YMgCCl in P-3m1 | HSE06+D3 | cell volume (Z = 2): 142.6 Å³